First-principles data

InPSeS3 (No. 1)
functional: r²SCAN+rVV10 and r²SCAN
remark: signs depend on the cell's orientation
piezoelectric charge coefficient d11: 1.5 pC/N
piezoelectric charge coefficient d12: 0.2 pC/N
piezoelectric charge coefficient d13: -1.4 pC/N
piezoelectric charge coefficient d14: -1.2 pC/N
piezoelectric charge coefficient d15: 0.4 pC/N
piezoelectric charge coefficient d16: 1.2 pC/N

Ti2CrPtN (No. 123)
functional: r2SCAN meta-GGA
nearest-neighbour bond length d(Cr–N): 1.96 Å
nearest-neighbour bond length d(Ti–N): 2.04 Å
nearest-neighbour bond length d(Ti–Pt): 2.83 Å